Calculated properties

Task: estimate the DFT (r2SCAN) result for CuLa₃O₂S₃ (space group Pnma).
Answer: shear modulus G 45.3 GPa, modulus of elasticity 116 GPa, negative ratio of transverse to axial strain 0.28, mass per unit volume 5.81 g/cm3, modulus of hydrostatic compression 89.8 GPa and universal elastic anisotropy (AU) 0.29

Q: What does DFT (r2SCAN) give for ReHoBa₂O₆ (space group Fm3̄m)?
A: The shear modulus G is 70.1 GPa, the modulus of elasticity is 183 GPa, the negative ratio of transverse to axial strain is 0.31, the mass per unit volume is 8.21 g/cm3, the modulus of hydrostatic compression is 158 GPa and the universal elastic anisotropy (AU) is 0.08.